Simulation summary

Task: estimate the r²SCAN+rVV10 result for an orthorhombic ScSi(111)/cubic ZnSe2(110) stack.
Answer: shortest interatomic distance across the interface 2.30 angstrom and interfacial dipole -0.32 eV

Task: estimate the r²SCAN+rVV10 result for a monoclinic TaSb2(10-1)/trigonal ZrS2(0001) stack.
Answer: shortest interatomic distance across the interface 3.06 angstrom and interfacial dipole -0.58 eV

Task: estimate the r²SCAN+rVV10 result for a hexagonal MnSb(10-11)/trigonal CaZn2P2(0001) stack.
Answer: shortest interatomic distance across the interface 2.37 angstrom and interfacial dipole -0.63 eV

Q: What does r²SCAN+rVV10 give for P63/mmc TiSe(10-10) on I41/amd TiO2(101)?
A: The shortest interatomic distance across the interface is 1.82 angstrom and the interfacial dipole is -1.01 eV.